DFT results

Pb5Hg2Pd4Se5 (P4/mmm) was studied in DFT (r2SCAN), where its net magnetic moment equals 0.00 μB per formula unit.

Within DFT (PBE), Co3Cu2AgSn2 (Pmm2) (remark: another spin order may be lower) is found to have a net magnetic moment of 3.09 μB per formula unit.